First-principles data

[r2SCAN] AlRhSc in Imma: energy above hull = 72 meV/atom, cohesive energy = 5.28 eV/atom, states at Fermi level = 0.63 per eV per atom, unenhanced Sommerfeld coefficient = 4.44 mJ/(mol K²), density = 5.86 g/cm³
[PBEsol+DMFT] Ni in R-3m, (10-11) surface, 10.5 Å film: electronic heat capacity coefficient γ = 27.39 mJ/(mol K²)